Simulation summary

crystal & symmetry & method & lattice thermal conductivity (LTC) along the highest-LTC direction, HSE06-BTE, 300 K [W m⁻¹ K⁻¹] \\
\hline
stannite Cu2CdSnS4 & I-42m & HSE06 & 6.66 \\